DFT results

tetragonal ordered FeGe0.5Si0.5 (P4/mmm) by r²SCAN → perceptual lightness L* 77, a* (CIELAB colour) 5, CIELAB b* 2, CIE 1976 a,b chroma 5
tetragonal intermetallic Ni8Au (I4/mmm) by r²SCAN → perceptual lightness L* 87, a* (CIELAB colour) 1, CIELAB b* 5, CIE 1976 a,b chroma 5
tetragonal intermetallic Ti5Ru4Rh (P4/mmm) by r²SCAN → perceptual lightness L* 80, a* (CIELAB colour) 1, CIELAB b* -3, CIE 1976 a,b chroma 4
cubic B12Ba2H12 (Fm-3) by r²SCAN → perceptual lightness L* 33, a* (CIELAB colour) -3, CIELAB b* 11, CIE 1976 a,b chroma 11
orthorhombic strontium rhodium germanide (Sr2Rh3Ge2) (Pmma) by r²SCAN → perceptual lightness L* 76, a* (CIELAB colour) 2, CIELAB b* -1, CIE 1976 a,b chroma 3
tetragonal titanium copper hydride (Ti2CuH2) (I4/mmm) by r²SCAN → perceptual lightness L* 74, a* (CIELAB colour) 0.00, CIELAB b* 6, CIE 1976 a,b chroma 6
monoclinic intermetallic Y8IrIn2 (C2/m) by r²SCAN → perceptual lightness L* 77, a* (CIELAB colour) 1, CIELAB b* 7, CIE 1976 a,b chroma 7
orthorhombic intermetallic Cu7Zn2Al2 (Imm2) by r²SCAN → perceptual lightness L* 83, a* (CIELAB colour) 3, CIELAB b* 8, CIE 1976 a,b chroma 8
tetragonal lanthanum magnesium palladium germanide (La2MgPd4Ge3) (P-4m2) by r²SCAN → perceptual lightness L* 75, a* (CIELAB colour) -3, CIELAB b* 9, CIE 1976 a,b chroma 10
tetragonal intermetallic Li4Tl3Pb (I4/mmm) by r²SCAN → perceptual lightness L* 97, a* (CIELAB colour) 0.00, CIELAB b* 1, CIE 1976 a,b chroma 1
rhombohedral intermetallic Cu4Zn3Ga2 (R-3m) by r²SCAN → perceptual lightness L* 81, a* (CIELAB colour) 6, CIELAB b* 1, CIE 1976 a,b chroma 6
tetragonal intermetallic TaV2Sn (P4/mmm) by r²SCAN → perceptual lightness L* 79, a* (CIELAB colour) -2, CIELAB b* 5, CIE 1976 a,b chroma 5
tetragonal intermetallic ZrVSn (I4/mmm) by r²SCAN → perceptual lightness L* 77, a* (CIELAB colour) 0.00, CIELAB b* 1, CIE 1976 a,b chroma 2
orthorhombic ordered Sr0.5Ca0.5Si (Pmc2_1) by r²SCAN → perceptual lightness L* 72, a* (CIELAB colour) -3, CIELAB b* 9, CIE 1976 a,b chroma 10
tetragonal intermetallic ScMg4Pt5 (P4/mmm) by r²SCAN → perceptual lightness L* 85, a* (CIELAB colour) -1, CIELAB b* 7, CIE 1976 a,b chroma 7
monoclinic intermetallic YRuZn2 (P2_1/m) by r²SCAN → perceptual lightness L* 81, a* (CIELAB colour) 0.00, CIELAB b* 5, CIE 1976 a,b chroma 5
orthorhombic intermetallic TiMo (Cmmm) by r²SCAN → perceptual lightness L* 82, a* (CIELAB colour) 0.00, CIELAB b* 5, CIE 1976 a,b chroma 5
tetragonal intermetallic CaMg2Pd3 (P4/mmm) by r²SCAN → perceptual lightness L* 84, a* (CIELAB colour) 0.00, CIELAB b* 8, CIE 1976 a,b chroma 8
cubic palladium silver sulfide (Pd6Ag2S) (Fm-3m) by r²SCAN → perceptual lightness L* 71, a* (CIELAB colour) 1, CIELAB b* -1, CIE 1976 a,b chroma 1
tetragonal intermetallic MnGa (I4/mmm) by r²SCAN → perceptual lightness L* 79, a* (CIELAB colour) 1, CIELAB b* 4, CIE 1976 a,b chroma 4
rhombohedral intermetallic YNi4ZnGa2 (R-3m) by r²SCAN → perceptual lightness L* 81, a* (CIELAB colour) 0.00, CIELAB b* 7, CIE 1976 a,b chroma 7
tetragonal intermetallic La2AgZn3Sn4 (P-4m2) by r²SCAN → perceptual lightness L* 81, a* (CIELAB colour) -1, CIELAB b* 0.00, CIE 1976 a,b chroma 1
tetragonal intermetallic TaRu2Au (P4/mmm) by r²SCAN → perceptual lightness L* 83, a* (CIELAB colour) -2, CIELAB b* -1, CIE 1976 a,b chroma 2
orthorhombic intermetallic Mg8Ag2Sn (Imm2) by r²SCAN → perceptual lightness L* 90, a* (CIELAB colour) -1, CIELAB b* -1, CIE 1976 a,b chroma 1
orthorhombic scandium copper nitride (Sc2CuN) (Cmcm) by r²SCAN → perceptual lightness L* 70, a* (CIELAB colour) 0.00, CIELAB b* 3, CIE 1976 a,b chroma 3
rhombohedral nickel telluride (Ni3Te2) (R32) by r²SCAN → perceptual lightness L* 81, a* (CIELAB colour) -1, CIELAB b* 7, CIE 1976 a,b chroma 7
Ca2Au3Ga5 (Ibam) by r²SCAN → perceptual lightness L* 82, a* (CIELAB colour) -2, CIELAB b* 7, CIE 1976 a,b chroma 7
orthorhombic intermetallic ScNiRuIn (Pmmm) by r²SCAN → perceptual lightness L* 76, a* (CIELAB colour) 3, CIELAB b* 5, CIE 1976 a,b chroma 6
monoclinic Ge5Si2Y4 (P2/m) by r²SCAN → perceptual lightness L* 81, a* (CIELAB colour) 1, CIELAB b* 4, CIE 1976 a,b chroma 4
tetragonal intermetallic Ca2RhGa7 (P-4m2) by r²SCAN → perceptual lightness L* 82, a* (CIELAB colour) 1, CIELAB b* -1, CIE 1976 a,b chroma 1
trigonal intermetallic Pt2Zn2Ga (P-3m1) by r²SCAN → perceptual lightness L* 76, a* (CIELAB colour) 4, CIELAB b* -4, CIE 1976 a,b chroma 6
tetragonal CmSiO4 (I4_1/amd) by r²SCAN → perceptual lightness L* 38, a* (CIELAB colour) 10, CIELAB b* 17, CIE 1976 a,b chroma 20